## hexagonal Zr2CSb (space group P63/mmc, No. 194)
r2SCAN results
ρλ along the worst axis: 18.2 ×10⁻¹⁶ Ω m²

## Ag2Zr(PO4)2 (space group P-3)
r2SCAN results
in-plane (ab) electron effective mass: 0.71 m_e
electron m* (∥ c): 0.60 m_e

## cubic NiCaRb2F6 (space group Fm-3m, No. 225)
r2SCAN+U results
antiferromagnetic transition temperature: 0.92 K
magnetic transition temperature from mean-field theory (MFT): 1.2 K
Curie–Weiss θ: -1.1 K
bandwidth of spin-wave excitations: 0.33 meV

## rhombohedral GaCdAsS (space group R3m, No. 160), substitutional carbon impurity at the arsenic site, in the growth that favours it most
r2SCAN with HSE06 band edges results
defect formation energy of the 0 charge state for EF at the valence band edge: 2.95 eV
defect formation energy of the -1 charge state for EF at the valence band edge: 2.99 eV

## In2Ga3AsSb4 (space group R3m)
r2SCAN results
atomic volume: 30.0 Å3/atom

## Sc13Hf3 (space group Amm2)
r2SCAN results
ρλ along the worst axis: 43.4 ×10⁻¹⁶ Ω m²
transport spin polarisation: 60 %

## monoclinic Mg4Ca5 (space group C2/m, No. 12)
r2SCAN results
lightness (L*): 87
CIELAB a*: 0.00
CIE 1976 b* coordinate: 5
CIELAB chroma C*: 5

## BaZr(AsO4)2 (space group C2/m)
r2SCAN results
bulk elastic modulus: 52 GPa

## monoclinic AuSrSi2 (space group P21/m, No. 11)
r2SCAN results
unscreened free-carrier plasma energy ħω_p: 3.52 eV
minimum principal-axis bare plasma energy ħω_p,min: 1.60 eV
energy of the lowest plasmon mode: 13.63 eV
solar energy absorption of an opaque layer: 49 %
visible transmittance T_vis at a film thickness of 10 nm: 27 %
width of the hyperbolic frequency range: 0.36 eV

## Mg4PtSn (space group C2/c)
r2SCAN results
bulk elastic modulus: 39 GPa

## monoclinic ZrHf2Mg3N6 (space group C2/m, No. 12)
r2SCAN results
E_f: -1.64 eV/atom

## hexagonal Ru2La2I (space group P63/mmc, No. 194)
r2SCAN+rVV10 results
E_f: -0.69 eV/atom

## orthorhombic lithium hexafluoroferrate, at 300 K
r2SCAN+U results
phonon frequency at 50% of cumulative κ_lat (grain size 100 nm): 61 cm-1
phonon frequency at 90% of cumulative κ_lat (grain size 100 nm): 187 cm-1

## Pd2AsTe (space group P-6m2)
HSE06 results
E_f: -0.40 eV/atom

## tetragonal RhMg2 (space group I4/mmm, No. 139)
r2SCAN results
combined compliance S11 + S12 (0 K): 8.39 1/TPa
s13(0 K): -7.31 1/TPa
s33(0 K): 29.0 1/TPa

## tetragonal Sc2Ba3F12 (space group P4/mbm, No. 127)
r2SCAN results
F_vib(50 K): 45 meV/atom
F_vib(100 K): 43 meV/atom
F_vib(200 K): 29 meV/atom
F_vib(298 K): 6 meV/atom
F_vib(600 K): -104 meV/atom
F_vib(1000 K): -309 meV/atom